A sheet of GaTe (two layers, parallel, Te over Ga) was studied in PBE+D3(BJ), where its bilayer binding energy equals 0.308 J m-2. Within r²SCAN, Mn2NiSi6 (Pmmm) is found to have a volume of 12.7 Å³/atom. Within r2SCAN+rVV10, tetragonal LaTeCl (P4/nmm) is found to have a ΔHf of -2.36 eV atom⁻¹. orthorhombic FeRuIr (Amm2) was studied in r²SCAN, where its volume equals 13.3 Å³/atom. cubic Cs2InGaF6 (Fm-3m) was studied in r²SCAN, where its theoretical density equals 4.95 g/cm^3 and its cohesive energy equals 3.98 eV atom⁻¹. orthorhombic CuBe2BS4 (Pna2_1) was studied in HSE06, where its net magnetic moment μ equals 0.00 μ_B/atom. Within r²SCAN, rhombohedral Li2Al3AsO8 (R-3m) is found to have a shear modulus of elasticity of 103 GPa and a Young's modulus E of 254 GPa. Within PBEsol, Ca2N (R-3m) (-1.5% biaxial strain in the (0001) plane) is found to have a min. optical phonon freq. at Γ (imag. as negative) of 175.3 cm^-1.